Simulation summary

Formula & Space group & Case & Method & Remark & Result \\
\hline
ordered Hf2.25Ti0.75Os2Pd2 & C2/m & (0 0 1) surface plane & r²SCAN & - & surface energy per unit area 1.8 J/m^2 \\
PtInF6 & P-1 & - & HSE & - & calculated smallest direct gap 2.81 eV \\
AgPd2S3 & P-3m1 & at 300 K & r²SCAN & - & median speed of heat-carrying phonons along the lowest-κ direction 1.0 km/s; median τph (heat carriers, lowest-κ direction) 8.6 ps \\
Ba2FeReO6 & I4/mmm & - & r2SCAN+U & - & m(Fe) 3.46 μ_B; m(Re) -0.43 μ_B \\
Ba2OI2 & Ibam & (0 1 0) surface plane & r²SCAN & about 0.5 eV more on a face of like energy & surface electron affinity Eea calculated with a semilocal XC functional 2.29 eV; surface ionization potential (semilocal DFT) 5.76 eV \\
Sr8ZnAl2 & C2/m & - & r²SCAN & - & elastic stiffness constant C44 17.7 GPa; elastic stiffness constant C55 7.9 GPa; elastic stiffness constant C66 18.0 GPa; elastic stiffness constant C15 -3.0 GPa; elastic stiffness constant C25 0.5 GPa; elastic stiffness constant C35 -1.6 GPa \\
Ti2MnFe3 & R-3m & - & r²SCAN & - & formation enthalpy -0.2 eV/atom \\
Na2SrOsCl8 & P2/m & - & r2SCAN+rVV10 & - & me* (DOS) 14 m₀; effective density of states at the conduction band edge at 300 K 1.3e+21 per cm³; gap to the next-higher conduction band in the same spin channel 0.01 eV; hole effective mass mh* 38 m₀; density of states effective mass of holes 13 m₀; effective density of states in the valence band at 300 K 1.2e+21 per cm³ \\
Mo2O3 & R-3c & - & r2SCAN+U & - & ρ 6.62 g cm⁻³; energy relative to competing phases -79 meV per atom \\
Bi2O3F & Amm2 & - & r2SCAN+rVV10 & - & ρ 8.15 g cm⁻³; energy relative to competing phases 172 meV per atom; E_coh 3.84 eV/atom; DOS(EF) 0.25 per eV per atom \\
ScNi5P2 & Immm & - & r²SCAN & metallic, and in good metals electrons carry most of the heat & bulk-to-shear modulus ratio 2.28; longitudinal acoustic velocity 6.57 km/s; shear wave velocity 3.46 km/s; average elastic wave velocity vm 3.87 km/s; Debye temperature TD 501 K; amorphous limit of the lattice thermal conductivity 1.4 W/(m·K) \\
Mo3FeNiN & P2_13 & - & r²SCAN & metallic, and in good metals electrons carry most of the heat & bulk-to-shear modulus ratio 2.31; longitudinal acoustic velocity 6.75 km/s; shear wave velocity 3.54 km/s; average elastic wave velocity vm 3.96 km/s; Debye temperature TD 510 K; amorphous limit of the lattice thermal conductivity 1.4 W/(m·K) \\
KLiInF5 & C2/c & - & r²SCAN & - & formation enthalpy -3.0 eV/atom \\
BaMg10Au2 & Fmmm & - & r²SCAN & - & unscreened Drude plasma energy 4.46 eV; minimum unscreened plasma energy over polarizations 3.69 eV; energy of the lowest plasmon mode 9.81 eV; Q_LSP (−ε′/ε″) at 633 nm 1.3; solar absorptance of an opaque sample 22 %; T_vis of a 10 nm film 27 % \\
melt-quenched amorphous Ta–Ba–Ti–O (24.9 at.% Ta, 3.6 at.% Ba, 1.8 at.% Ti and 69.6 at.% O) & - & - & r2SCAN+rVV10 & a learned potential made the glass & mass density 7.175 g cm⁻³; elastic modulus 82.400 GPa; ⟨CN_cation⟩ 5.978; bond length averaged over all bonds 2.111 angstrom; energy of formation ΔEf -3.102 eV/atom \\
SnF4 (001) [I4/mmm]/SmSF (001) [P4/nmm] interface & - & - & r2SCAN+rVV10 with HSE06 band edges & 4f levels left out & valence band offset ΔEv (positive if lower in SmSF) -6.15 eV; conduction band offset ΔEc (positive if lower in SmSF) -2.65 eV \\